With optPBE-vdW, we obtain for W₂O₂Cl₃F₃ (Pm, #6) (remark: doubtful: the cell and its end members may not have kept one structure) a ΔE_mix vs. Cmcm WOF₃ and Cmcm WOCl₃ of -45.97 meV per atom.